Calculations on AlB2-type NbB2 (P6/mmm) with r2SCAN yield a thermal pressure coefficient along the a axis at room temperature of 4.7 MPa/K, a thermal pressure coefficient along the b axis at room temperature of 4.7 MPa/K and a thermal pressure coefficient along the c axis at room temperature of 6.6 MPa/K.